C4MoRuW2 in Pmm2, no. 25 by PBE → formation energy from the elements -0.01 eV per atom
CMn2U in P4/nmm, no. 129 by r2SCAN+rVV10 → formation energy from the elements 0.04 eV per atom
H3InLa2Si in Amm2, no. 38 by r²SCAN → formation energy from the elements -0.67 eV per atom
BrNaO2 in P2_1/c, no. 14 by r²SCAN → formation energy from the elements -0.59 eV per atom